crystal  space group  theory  result
Cd2MgMnTe4  Pmm2  r²SCAN+rVV10  electron effective mass for density of states calculations 0.23 m_e; conduction band effective density of states N_c at room temperature 2.7e+18 cm^-3; energy separation to the next conduction band of the same spin 0.35 eV; hole effective mass m_p* 1.0 m_e; density-of-states mass m_d* for holes 1.9 m_e; VB effective density of states at room temperature 6.5e+19 cm^-3
lithium hexafluorostannate  P42/mnm  r2SCAN  electron effective mass for density of states calculations 0.80 m_e; conduction band effective density of states N_c at room temperature 1.8e+19 cm^-3; energy distance from the lowest conduction band to the next 0.86 eV; hole effective mass m_p* 3.8 m_e; density-of-states mass m_d* for holes 3.4 m_e; VB effective density of states at room temperature 1.6e+20 cm^-3
KMg6O24P7  P21/m  r2SCAN  electron effective mass for density of states calculations 0.49 m_e; conduction band effective density of states N_c at room temperature 8.6e+18 cm^-3; energy distance from the lowest conduction band to the next 0.05 eV; hole effective mass m_p* 8.2 m_e; density-of-states mass m_d* for holes 5.6 m_e; VB effective density of states at room temperature 3.4e+20 cm^-3
C9H20Cl2N2O5Pt  P-1  r²SCAN+rVV10  electron effective mass for density of states calculations 3.1 m_e; conduction band effective density of states N_c at room temperature 1.3e+20 cm^-3; energy distance from the lowest conduction band to the next 0.04 eV; density-of-states mass m_d* for holes 15 m_e; VB effective density of states at room temperature 1.5e+21 cm^-3; energy offset between the first and second valence bands 0.05 eV
C11H18CdO10  P-1  r²SCAN+rVV10  electron effective mass for density of states calculations 3.9 m_e; conduction band effective density of states N_c at room temperature 1.9e+20 cm^-3; energy distance from the lowest conduction band to the next 0.05 eV; hole effective mass m_p* 33 m_e; density-of-states mass m_d* for holes 15 m_e; VB effective density of states at room temperature 1.4e+21 cm^-3
sodium hexafluorogallate  R-3  r2SCAN  electron effective mass for density of states calculations 0.58 m_e; conduction band effective density of states N_c at room temperature 1.1e+19 cm^-3; energy distance from the lowest conduction band to the next 4.49 eV; energy offset between the first and second valence bands 0.00 eV
SSe2Sr3  P-3m1  r²SCAN+rVV10  electron effective mass for density of states calculations 0.99 m_e; conduction band effective density of states N_c at room temperature 2.5e+19 cm^-3; energy distance from the lowest conduction band to the next 1.61 eV; hole effective mass m_p* 0.88 m_e; density-of-states mass m_d* for holes 1.4 m_e; VB effective density of states at room temperature 4.2e+19 cm^-3
fresnoite-type Ba2O8Si2V  -  r²SCAN+U  electron effective mass for density of states calculations 33 m_e; conduction band effective density of states N_c at room temperature 4.8e+21 cm^-3; energy separation to the next conduction band of the same spin 0.00 eV; hole effective mass m_p* 9.5 m_e; density-of-states mass m_d* for holes 9.2 m_e; VB effective density of states at room temperature 7e+20 cm^-3
C4H8K2N4NiO10  P21/c  r²SCAN+U+rVV10  electron effective mass for density of states calculations 23 m_e; conduction band effective density of states N_c at room temperature 2.8e+21 cm^-3; energy distance from the lowest conduction band to the next 0.00 eV; hole effective mass m_p* 8.8 m_e; density-of-states mass m_d* for holes 6.5 m_e; VB effective density of states at room temperature 4.2e+20 cm^-3
AcF8InNa2  P2/m  r2SCAN  electron effective mass for density of states calculations 0.65 m_e; conduction band effective density of states N_c at room temperature 1.3e+19 cm^-3; energy distance from the lowest conduction band to the next 2.37 eV; hole effective mass m_p* 5.8 m_e; density-of-states mass m_d* for holes 9.4 m_e; VB effective density of states at room temperature 7.2e+20 cm^-3
Na3Ce2ScSe6  C2/m  r²SCAN+rVV10  electron effective mass for density of states calculations 1.3 m_e; conduction band effective density of states N_c at room temperature 3.9e+19 cm^-3; energy separation to the next conduction band of the same spin 0.16 eV; density-of-states mass m_d* for holes 35 m_e; VB effective density of states at room temperature 5.2e+21 cm^-3; energy offset ΔE to the next same-spin valence band 1.52 eV
C16H17N3O4  P-1  r²SCAN+rVV10  electron effective mass for density of states calculations 9.6 m_e; conduction band effective density of states N_c at room temperature 7.5e+20 cm^-3; energy distance from the lowest conduction band to the next 0.02 eV; hole effective mass m_p* 2.1 m_e; density-of-states mass m_d* for holes 5.1 m_e; VB effective density of states at room temperature 2.9e+20 cm^-3
C30H16CuN6O2  P-1  r²SCAN+rVV10  electron effective mass for density of states calculations 3.5 m_e; conduction band effective density of states N_c at room temperature 1.6e+20 cm^-3; energy separation to the next conduction band of the same spin 1.15 eV; energy of the opposite-spin conduction band minimum above the CBM 0.01 eV; hole effective mass m_p* 1.9 m_e; density-of-states mass m_d* for holes 3.0 m_e
C15H13FO3S  P-1  r²SCAN+rVV10  electron effective mass for density of states calculations 6.4 m_e; conduction band effective density of states N_c at room temperature 4.1e+20 cm^-3; energy distance from the lowest conduction band to the next 0.14 eV; hole effective mass m_p* 40 m_e; density-of-states mass m_d* for holes 15 m_e; VB effective density of states at room temperature 1.4e+21 cm^-3
CoK4O4  P42/nmc  r²SCAN+U  electron effective mass for density of states calculations 26 m_e; conduction band effective density of states N_c at room temperature 3.3e+21 cm^-3; energy separation to the next conduction band of the same spin 0.00 eV; hole effective mass m_p* 28 m_e; density-of-states mass m_d* for holes 23 m_e; VB effective density of states at room temperature 2.8e+21 cm^-3
meridianiite-type MgCrO4·11H2O  -  r²SCAN+rVV10  electron effective mass for density of states calculations 11 m_e; conduction band effective density of states N_c at room temperature 9.1e+20 cm^-3; energy distance from the lowest conduction band to the next 0.00 eV; density-of-states mass m_d* for holes 19 m_e; VB effective density of states at room temperature 2e+21 cm^-3; energy offset between the first and second valence bands 0.00 eV